crystal	symmetry	functional	remark	result
MoSc₃N₄	C2/m, monoclinic	r2SCAN	-	maximum local magnetic moment 1.12 Bohr magnetons; μ_0M_s 0.00 T; E(lowest non-FM order) − E(FM) -155 meV per magnetic atom
SrFe2Sb2O8	P21/c	r2SCAN+U	-	maximum local magnetic moment 3.45 Bohr magnetons; μ_0M_s 0.00 T; E(lowest non-FM order) − E(FM) -5 meV per magnetic atom
Fe₅S₈	P4₃32, cubic	r2SCAN+rVV10	-	maximum local magnetic moment 3.38 Bohr magnetons; μ_0M_s 0.23 T; magnitude of the spin polarisation of the Fermi-level density of states 35 %; E(lowest non-FM order) − E(FM) -287 meV per magnetic atom
Co₂Fe₃B₅O₁₅	C2/c, monoclinic	r2SCAN+U	-	maximum local magnetic moment 4.05 Bohr magnetons; μ_0M_s 0.00 T; E(lowest non-FM order) − E(FM) -107 meV per magnetic atom
In₄Ni₂Mn	P4/mmm, tetragonal	r2SCAN	-	maximum local magnetic moment 3.78 Bohr magnetons; μ_0M_s 0.00 T; magnitude of the spin polarisation of the Fermi-level density of states 0.00 %; E(lowest non-FM order) − E(FM) -16 meV per magnetic atom
RhCo₅	Cm, monoclinic	PBEsol	-	maximum local magnetic moment 1.77 Bohr magnetons; μ_0M_s 1.53 T; magnitude of the spin polarisation of the Fermi-level density of states 35 %; E(lowest non-FM order) − E(FM) 45 meV per magnetic atom
Zn2MnSnO6	C2	r2SCAN+U+rVV10	the magnetic order is undecided	maximum local magnetic moment 2.59 Bohr magnetons; μ_0M_s 0.31 T; E(lowest non-FM order) − E(FM) 0.0 meV per magnetic atom
Gd3SbO7	Cmcm	r2SCAN	the magnetic order is undecided	maximum local magnetic moment 6.88 Bohr magnetons; μ_0M_s 0.00 T; E(lowest non-FM order) − E(FM) -3 meV per magnetic atom
CaBa₄Ge	P4/mmm, tetragonal	r2SCAN	-	maximum local magnetic moment 0.06 Bohr magnetons; μ_0M_s 0.00 T; magnitude of the spin polarisation of the Fermi-level density of states 0.00 %; E(lowest non-FM order) − E(FM) -118 meV per magnetic atom
NbRu₂O₆	C2/m, monoclinic	r2SCAN	the magnetic order is undecided	maximum local magnetic moment 0.70 Bohr magnetons; μ_0M_s 0.00 T; magnitude of the spin polarisation of the Fermi-level density of states 0.00 %
RuCoSr₃O₆	C2/c, monoclinic	r2SCAN+U	-	maximum local magnetic moment 2.60 Bohr magnetons; μ_0M_s 0.00 T; E(lowest non-FM order) − E(FM) -2 meV per magnetic atom
LaRu3V2O14	C2	r2SCAN+U	the magnetic order is undecided	maximum local magnetic moment 1.24 Bohr magnetons; μ_0M_s 0.00 T; E(lowest non-FM order) − E(FM) -78 meV per magnetic atom
Ra8Y4CuW3O24	I4/mmm	r2SCAN+U+rVV10	-	maximum local magnetic moment 0.71 Bohr magnetons; μ_0M_s 0.00 T; E(lowest non-FM order) − E(FM) -8 meV per magnetic atom
MnAg3Sn4	P-3m1	r2SCAN	-	maximum local magnetic moment 3.84 Bohr magnetons; μ_0M_s 0.24 T; magnitude of the spin polarisation of the Fermi-level density of states 5 %; E(lowest non-FM order) − E(FM) 7 meV per magnetic atom
Mn3RuGaSb5	R3m	r2SCAN+rVV10	the magnetic order is undecided	maximum local magnetic moment 3.93 Bohr magnetons; μ_0M_s 0.58 T; magnitude of the spin polarisation of the Fermi-level density of states 30 %; E(lowest non-FM order) − E(FM) 0.0 meV per magnetic atom
Zn₄CoNd	P6̄m2, hexagonal	r2SCAN	4f moments left out	maximum local magnetic moment 1.58 Bohr magnetons; μ_0M_s 0.00 T; magnitude of the spin polarisation of the Fermi-level density of states 0.00 %; E(lowest non-FM order) − E(FM) -41 meV per magnetic atom